Simulation summary

At the derived from perturbation theory for the dielectric response (r2SCAN) level, InOI (Pmmn) shows an in-plane birefringence of 0.358.